Within r2SCAN meta-GGA, TcY<sub>2</sub>H<sub>5</sub> (space group I4mm) is found to have a heat of formation of -0.62 eV/atom.
Within r2SCAN meta-GGA, NaFe2O3 (space group P-1) is found to have a heat of formation of -1.60 eV/atom.